| Formula | Symmetry | Case | Functional | Remark | Result |
|---|---|---|---|---|---|
| RePdP$_{2}$ (rhenium palladium phosphide) | Pnnm, #58 | - | r2SCAN+rVV10 | - | V/N 15.5 Å3/atom |
| BaMgZn$_{2}$Al$_{2}$ intermetallic | P$\bar{3}$m1, #164 | - | r2SCAN meta-GGA | - | modulus of elasticity in shear 28.2 GPa; E 71.3 GPa; Poisson's ratio (μ) 0.26; calculated density 4.19 g cm⁻³; bulk modulus −V(∂P/∂V) 49.7 GPa; A$_{U}$ 0.57 |
| Sc$_{2}$Ni$_{3}$Ru intermetallic | R$\bar{3}$m, #166 | - | r2SCAN meta-GGA | - | CIELAB lightness L* 83; a* value 2; yellowness (b*) 3; chroma in the CIE L*a*b* colour space 3 |
| Sc3Zr2TaN6 | C2/m | - | r2SCAN meta-GGA | - | maximum ρλ over the transport axes 13.1 ×10⁻¹⁶ Ω m² |
| BaAu$_{2}$Bi$_{4}$ intermetallic | Cmmm, #65 | - | r2SCAN+rVV10 | - | NN Au–Au separation 2.71 angstrom; closest Au–Bi contact distance 2.95 angstrom; closest Ba–Au contact distance 3.58 angstrom |
| Ti3Ni4As4 | Pm | - | r2SCAN+rVV10 | - | net magnetization 0.00 μB/atom |
| Sc5Pt2Au3PbSn2Bi2 | Imm2 | - | HSE06 hybrid DFT | - | V/N 22.8 Å3/atom |
| MgZn3Se4 | P-43m | on the lattice of MgZn3S4 | HSE06 hybrid DFT | - | theoretical E$_{g}$^dir 3.274 eV |
| Mn$_{14}$FeCo intermetallic | P4/mmm, #123 | - | r2SCAN meta-GGA | metallic, and in good metals electrons carry most of the heat | B/G 1.25; longitudinal sound velocity 4.72 km s⁻¹; shear-wave speed c$_{s}$ 2.93 km s⁻¹; mean sound velocity v$_{m}$ 3.23 km s⁻¹; Debye characteristic temperature 402 K; theoretical minimum κ$_{L}$ 1.0 W/(m·K) |
| MoWRh4Cu2 | Cmmm | - | DFT-LDA | doubtful: it includes the strain energy of another functional's geometry | formation energy referenced to the I4/mmm phases of WRh$_{2}$Cu and MoRh$_{2}$Cu -0.183 meV per atom |
| CrF$_{6}$Sb | R$\bar{3}$, #148 | using the MoSbF$_{6}$ cell parameters | GW (G₀W₀@HSE06) | - | theoretical electronic band gap 6.07 eV |
| HfOS | P213 | - | r2SCAN meta-GGA | - | ε$_{s}$ 15.3 |
| BPTa$_{2}$ | P6$_{3}$/mmc, #194 | - | r2SCAN meta-GGA | - | ΔH$_{f}$ -0.93 eV atom⁻¹ |
| Ba$_{6}$AuIn intermetallic | R$\bar{3}$, #148 | - | r2SCAN meta-GGA | - | ΔH$_{f}$ -0.30 eV atom⁻¹ |
| α-Ba$_{2}$F$_{8}$Zr | - | element: F | r2SCAN-L | - | d⟨σ$_{iso}$(¹⁹F)⟩/d(ΔV/V) 0.72 ppm per %; maximum ¹⁹F shielding span 171 ppm |
| Sr$_{3}$PdZn intermetallic | P2$_{1}$/m, #11 | - | r2SCAN meta-GGA | - | Fermi-level DOS projected onto Sr 4d orbitals (per eV per Sr atom) 0.88; Fermi-level DOS projected onto Pd 4d orbitals (per eV per Pd atom) 0.11; Fermi-level DOS projected onto Zn 3d orbitals (per eV per Zn atom) 0.006 |
| Sr$_{5}$Ga$_{2}$Sb (strontium gallium antimonide) | I4/mcm, #140 | - | r2SCAN meta-GGA | - | incompressibility 29 GPa |
| Au$_{4}$Ge$_{2}$HgS$_{7}$ | Cc, #9 | (100) surface plane | r2SCAN meta-GGA | - | specific surface energy 0.13 J/m² |
| NbTcO$_{4}$ (niobium technetium oxide) | I4$_{1}$md, #109 | - | r2SCAN meta-GGA | - | DOS effective mass m$_{d}$* of the conduction band 8.9 mₑ; conduction band effective density of states N$_{c}$ at room temperature 6.7e+20 cm⁻³; splitting between the lowest CB and the next like-spin CB 0.00 eV; m$_{h}$ 1.3 mₑ; density of states effective mass of holes 4.7 mₑ; 300 K effective density of valence-band states N$_{V}$ 2.6e+20 cm⁻³ |
| amorphous Fe-Ta-C alloy (20 at.% Ta and 9 at.% C, balance Fe) | - | - | r2SCAN meta-GGA | a learned potential made the glass | mass density (ρ) 10.182 g cm⁻³; mean coordination number 12.085; average bond length 2.618 angstrom; ΔE$_{form}$ 0.152 eV atom⁻¹ |
| La$_{5}$Ga$_{2}$Te$_{2}$ (lanthanum gallium telluride) | Cmce, #64 | - | r2SCAN+rVV10 | - | EFG tensor eigenvalue V$_{zz}$ for Ga 4.27 ×10²¹ V/m²; gallium electric field gradient (EFG) asymmetry parameter 0.10; absolute value of the nuclear quadrupole coupling constant of gallium 17.7 MHz; frequency of the uppermost Ga NQR line 8.85 MHz; EFG tensor eigenvalue V$_{zz}$ for Te -0.54 ×10²¹ V/m²; tellurium electric field gradient (EFG) asymmetry parameter 0.30 |
| TiPdAu intermetallic | I4mm, #107 | - | PET-OMAD-S (machine-learned potential) | - | V/N 15.6 Å3/atom |
| SnPt2SSe5 | P3m1 | -3.6% biaxial strain in the (0001) plane | r2SCAN-L | - | theoretical E$_{g}$^dir 1.232 eV |
| BeHf2O4 | I4/mmm | - | DFT (PBEsol) | - | net magnetization 0.00 μB/atom |